crystal & symmetry & case & method & remark & result \\
\hline
Al2Co3 & R-3m & - & DFT (PBEsol) & - & formation energy -0.3 eV per atom \\
Ba3WO6 & #225 & - & r2SCAN meta-GGA & - & energy above hull 106 meV/atom; cohesive energy 5.95 eV/atom; density 6.62 g/cm³; formation energy with spin-orbit coupling -2.829 eV/atom \\
LaAu4Ge3 & #123 & - & PET-OMat-S (machine-learned potential) & - & volume 21 Å³ per atom \\
Ca3AlN3 & #14 & - & HSE06 hybrid DFT & - & computed band gap 3.6 eV \\
V2RuB2 & #65 & (061) surface plane & r2SCAN meta-GGA & - & surface energy 3.4 J/m² \\
YGe & #62 & - & r2SCAN meta-GGA & - & states at the Fermi level per eV per atom of its element (Y 4d) 0.61; states at the Fermi level per eV per atom of its element (Ge 4s) 0.013; states at the Fermi level per eV per atom of its element (Ge 4p) 0.17 \\
Y2ScAuC & P4/mmm & - & r2SCAN meta-GGA & - & site moments (Sc) 0.03 μB \\
ZnBe3Se4 & #215 & - & r2SCAN meta-GGA & - & largest shear thickness coupling k2 0.7 %; largest clamped film e31f 0.18 C/m²; largest harvesting figure 0.4 GPa \\
CaTaN2 & #141 & - & HSE06 hybrid DFT & - & computed band gap 0.0 eV \\
C18H16Br2N4 & #14 & - & r2SCAN+rVV10 & - & energy above hull 326 meV/atom; cohesive energy 4.90 eV/atom; density 1.81 g/cm³ \\
Ca3Cu4Ge4 & Immm & - & r2SCAN+rVV10 & - & volume 18 Å³ per atom \\
Ca2Sn3O8 & C2/m & - & r2SCAN meta-GGA & - & volume 14 Å³ per atom \\
BaCu4S3 & Cmcm & - & r2SCAN meta-GGA & has imaginary modes; without LO-TO splitting & highest zone-center phonon 310 cm⁻¹ \\
RuAsP & Pmn21 & - & r2SCAN meta-GGA & - & powder d 78.4 pm/V; largest d with pump and harmonic polarised alike 154 pm/V; Miller ratio 0.014 pm/V \\
Ca2GaGe & P21/m & - & r2SCAN meta-GGA & - & resistivity times mean free path along worst axis 66.1 ×10⁻¹⁶ Ω m² \\
MoP2 & #12 & - & DFT (PBEsol) & without LO-TO splitting & highest zone-center phonon 478 cm⁻¹ \\